formula  space group  case  theory  result
S$_{8}$Sn$_{2}$TaZr  P2/m  +2.4% isotropic strain within the (100) plane  rev-vdW-DF2  average DOS within approximately ±0.4 eV of the Fermi level 0.235 states/eV per atom; strain energy E$_{s}$ 5.317 meV per atom; average in-plane normal stress (+ tensile, − compressive) 1.536 GPa
Ti2V2CN3  R-3m  B substituting for N (next to 6 V), 1 in 12  HSE  average DOS within approximately ±0.4 eV of the Fermi level 0.306 states/eV per atom
AlAuSc  P$\bar{6}$2c  -  SG4  average DOS within approximately ±0.4 eV of the Fermi level 0.451 states/eV per atom
Hf$_{2}$PtSe$_{7}$TeZr  Pm  -  SG4  average DOS within approximately ±0.4 eV of the Fermi level 0.175 states/eV per atom
CN$_{2}$Nb$_{3}$  P$\bar{6}$m2  substitutional oxygen on the nitrogen site (O$_{N}$) (site 2 of 3), sublattice concentration 1/16  GGA-PBEsol  average DOS within approximately ±0.4 eV of the Fermi level 0.363 states/eV per atom
HfIn$_{5}$Lu$_{2}$  Cmmm  -  r²SCAN+SOC  average DOS within approximately ±0.4 eV of the Fermi level 0.581 states/eV per atom
AsRh$_{6}$Sb$_{3}$Sr  P$\bar{6}$m2  substitutional platinum on the rhodium site (Pt$_{Rh}$) (11-fold site), sublattice concentration 1/18  r²SCAN  average DOS within approximately ±0.4 eV of the Fermi level 0.452 states/eV per atom
ScInSnAl  P-1  -  rev-vdW-DF2  average DOS within approximately ±0.4 eV of the Fermi level 0.458 states/eV per atom
Ge$_{4}$NbNi$_{3}$Ti$_{4}$  Pm  substitutional palladium on the nickel site (Pd$_{Ni}$) (3-fold site), sublattice concentration 1/6  WC  average DOS within approximately ±0.4 eV of the Fermi level 0.709 states/eV per atom
RuSn$_{2}$  I4/mcm  substitutional titanium on the tin site (Ti$_{Sn}$), sublattice concentration 1/16  r²SCAN+SOC  average DOS within approximately ±0.4 eV of the Fermi level 0.596 states/eV per atom
ordered Sn$_{0.125}$Ge$_{0.5625}$Si$_{0.3125}$  Cm  -  vdW-DF3-opt2  average DOS within approximately ±0.4 eV of the Fermi level 0.087 states/eV per atom
ordered Mg$_{0.5}$Cd$_{0.5}$Sc$_{2}$O  R$\bar{3}$m  m/n superlattice, m = 2, n = 2  GGA-PBEsol  average DOS within approximately ±0.4 eV of the Fermi level 0.601 states/eV per atom
Nb$_{2}$Rh$_{9}$Zn  P4/mmm  substitutional titanium on the niobium site (Ti$_{Nb}$), 25% Ti-doped  DFT-LDA  average DOS within approximately ±0.4 eV of the Fermi level 0.891 states/eV per atom
NbPtSi  Pnma  -  r²SCAN  average DOS within approximately ±0.4 eV of the Fermi level 0.527 states/eV per atom; G$_{VRH}$ 92.20 GPa; Young's modulus (Voigt–Reuss–Hill average) 244.2 GPa; VRH Poisson's ratio 0.324; aggregate compressional wave velocity V$_{P}$ 5.547 km/s; shear sound speed (polycrystalline) 2.830 km/s
Al$_{2}$CuPd  P4/mmm  -  GGA-PBEsol  average DOS within approximately ±0.4 eV of the Fermi level 0.209 states/eV per atom
Ga$_{4}$PtRh$_{3}$Sr$_{2}$  P$\bar{4}$m2  -  HSE  average DOS within approximately ±0.4 eV of the Fermi level 0.323 states/eV per atom
Al$_{4}$As$_{5}$In$_{4}$N$_{2}$P  Cm  -  mBEEF  average DOS within approximately ±0.4 eV of the Fermi level 0.137 states/eV per atom
V4Ru8Ga3Si  Pmmm  -3% uniaxial strain along [010], other dimensions held  GGA-PBEsol  average DOS within approximately ±0.4 eV of the Fermi level 0.532 states/eV per atom; strain energy E$_{s}$ 17.47 meV per atom; uniaxial stress (tension positive) -14.16 GPa
Au$_{2}$InSb  Pm  -  TM  average DOS within approximately ±0.4 eV of the Fermi level 0.408 states/eV per atom
Pd$_{2}$TiZn$_{3}$  P4mm  neutral palladium monovacancy (V$_{Pd}$) (next to 4 Pd, 1 Ti and 9 Zn), 24-site supercell  GGA-PBEsol  average DOS within approximately ±0.4 eV of the Fermi level 0.588 states/eV per atom; spin polarization near E$_{F}$ 3.94 %; total spin moment per cell 1.889 μB; highest spin magnetic moment among all atomic sites 0.593 μB
stannite-type Cu$_{2}$FeGeSe$_{4}$  -  -  GGA-PBEsol  average DOS within approximately ±0.4 eV of the Fermi level 0.400 states/eV per atom; highest Γ-point phonon frequency of the simulation cell 268.6 cm⁻¹; highest spin magnetic moment among all atomic sites 2.990 μB
Pt5AgSi  P4/mmm  -  optB86b-vdW  average DOS within approximately ±0.4 eV of the Fermi level 0.732 states/eV per atom
Co$_{2}$FePt$_{5}$  Cm  -  r²SCAN  average DOS within approximately ±0.4 eV of the Fermi level 0.682 states/eV per atom; spin polarization near E$_{F}$ -38.79 %; highest spin magnetic moment among all atomic sites 3.461 μB; total energy with respect to the Cmmm-ordered phase -2.626 meV per atom
AuCu2S2  I4/mmm  -  WC  average DOS within approximately ±0.4 eV of the Fermi level 0.198 states/eV per atom
GeTiZr  P4/nmm  -  DFT-LDA  average DOS within approximately ±0.4 eV of the Fermi level 0.841 states/eV per atom
Sr2Cu2O5  Pbam  -3% uniaxial strain along [001], other dimensions held  AM05  average DOS within approximately ±0.4 eV of the Fermi level 0.512 states/eV per atom
CGeInV  -  free-standing 2D crystal  GGA-PBEsol  average DOS within approximately ±0.4 eV of the Fermi level 0.543 states/eV per atom
Cu$_{3}$MgNi$_{3}$Sc$_{5}$  Imm2  -  vdW-DF-cx  average DOS within approximately ±0.4 eV of the Fermi level 0.667 states/eV per atom
Ga$_{2}$Pt$_{5}$Y  Fmmm  -  r²SCAN  average DOS within approximately ±0.4 eV of the Fermi level 0.243 states/eV per atom
Ir$_{7}$V  Fm$\bar{3}$m  neutral vanadium monovacancy (v$_{V}$), 32-site supercell  rMGGAC  average DOS within approximately ±0.4 eV of the Fermi level 0.804 states/eV per atom
MgSc2In  Pmmm  -  HSEsol  average DOS within approximately ±0.4 eV of the Fermi level 0.563 states/eV per atom
C$_{6}$Si$_{2}$VW$_{3}$  P3m1  under 2.5 GPa  GGA-PBEsol  average DOS within approximately ±0.4 eV of the Fermi level 0.490 states/eV per atom